Cu2SiSe3 (space group Cc, monoclinic) by r²SCAN -> magnetic moment per formula unit 0.00 μB
Sc3Se3S (space group Amm2, orthorhombic) by r2SCAN+rVV10 -> net magnetic moment 0.00 μB per formula unit
Ir6Ge2B (space group P-62m, hexagonal) by r²SCAN -> magnetic moment 0.00 μB per formula unit
Mn3Al (space group I4/mmm, tetragonal) by r²SCAN -> total spin moment per formula unit 2.02 μB
Ti5Co (space group P4/mmm) by GGA-PBEsol -> magnetic moment per formula unit 0.21 μB
Na7HgCd (space group F222, orthorhombic) by r²SCAN -> total magnetic moment per formula unit 0.00 Bohr magnetons
WMn3Al4Si4 (space group P4/mmm, tetragonal) by r²SCAN (remark: the magnetic order is undecided) -> magnetic moment 2.28 μB per formula unit
rucklidgeite (PbBi2Te4) by vdW-DF3-opt2 -> total magnetic moment per formula unit 0.00 μB